First-principles data

According to r2SCAN, CuAu-I GaAlAs₂ has a unit cell volume (4 atoms) of 91.28 Å³.